| Crystal | Space group | Method | Result |
|---|---|---|---|
| LiSc4Ir2 | R-3m | PET-OMat-S (machine-learned potential) | C44 33.11 GPa; VRH Poisson's ratio 0.386; longitudinal acoustic velocity (polycrystalline average) 4.239 km/s; transverse acoustic velocity v_T in polycrystalline form 1.829 km/s; θ_D from elastic constants 229.3 K |
| Gd₂Ag₂In | #127 | PET-OMat-S (machine-learned potential) | C44 29.04 GPa; VRH Poisson's ratio 0.346; longitudinal acoustic velocity (polycrystalline average) 3.145 km/s; transverse acoustic velocity v_T in polycrystalline form 1.526 km/s; θ_D from elastic constants 174.0 K |
| MgWRh₂ | #123 | PET-OMAD-S (machine-learned potential) | C44 117.6 GPa; VRH Poisson's ratio 0.280; longitudinal acoustic velocity (polycrystalline average) 4.975 km/s; transverse acoustic velocity v_T in polycrystalline form 2.750 km/s; θ_D from elastic constants 373.1 K |
| HfMnAu₄ | #123 | MACE-MPA-0 (machine-learned potential) | C44 54.07 GPa; VRH Poisson's ratio 0.368 |